r²SCAN run on CuAl₇ [P4/mmm] finished: volume of the unit cell = 122.2 Å³, number of atoms in the cell = 8